First-principles data

When Ru5Nb4Sc [P4/mmm] is calculated with r²SCAN, the unscreened intraband plasma energy is 4.34 eV, the smallest principal Drude plasma energy ħω_p is 2.82 eV, the lowest-energy plasmon is 11.14 eV, the fraction of incident sunlight absorbed by an opaque specimen is 40 %, the light transmittance τv of a 10 nm layer is 14 % and the hyperbolic spectral bandwidth Δ(ħω) is 0.00 eV.
When SnZnAs2 [R3m] is calculated with r2SCAN + spin-orbit coupling (remark: The undoped crystal's own electrons and holes change the coefficient by 10 μV/K or more up to 10¹⁹ per cm³ at 300 K, up to 10²⁰ at 600 K and up to 10²⁰ at 900 K, and the second set's often at heavier doping and lower temperature too. Those values, of which some even have their sign reversed, hang on the gap, and on giving electrons and holes the same relaxation time. r2SCAN usually makes a gap too narrow. HSE06 gives these bands a gap of 0.04 eV), the intrinsic Saa(300 K) is -50 uV/K, the intrinsic Saa(600 K) is -60 uV/K, the intrinsic Saa(900 K) is -60 uV/K, the undoped thermopower at 300 K with ∇T along c is -170 uV/K, the undoped thermopower at 600 K with ∇T along c is -185 uV/K and the undoped thermopower at 900 K with ∇T along c is -177 uV/K.